## CdSc2Te4 (Fd-3m)
r²SCAN+rVV10 results
total magnetic moment per formula unit: 0.00 μB

## Heusler Au2ZrIn
r²SCAN results
total magnetic moment: 0.00 μB per formula unit

## Re6RhB (P-6m2)
r²SCAN results
magnetic moment: 0.00 μB/formula unit

## Ba2Be2Al2O7 (R-3m)
GGA-PBE results
total magnetic moment per formula unit: 0.00 μB

## Be6B2O9 (C2)
r²SCAN results
magnetic moment per formula unit: 0.00 μB

## RhCo (I41/amd)
r²SCAN results
remark: another spin order may be lower
magnetic moment: 3.00 μB per formula unit

## Lu3Fe6Ni2Al (P63/mmc)
GGA-PBE results
remark: another spin order may be lower
net moment: 11.39 μB/formula unit

## FeBrCl (P4/nmm)
GGA-PBE results
remark: another spin order may be lower
magnetic moment per formula unit: 4.00 μB

## Bi3Fe2NiS8 (R3m)
GGA-PBE results
remark: doubtful; another spin order may be lower
magnetic moment: 6.96 μB/formula unit

## NaLi2MoF6 (R-3)
WC results
remark: another spin order may be lower
net moment m per formula unit: 3.0 Bohr magnetons

## Cs4PdPb4 (C2/c)
r²SCAN results
total magnetic moment: 0.00 μB/formula unit

## CsB3Se5 (P212121)
r²SCAN+rVV10 results
magnetic moment: 0.00 μB per formula unit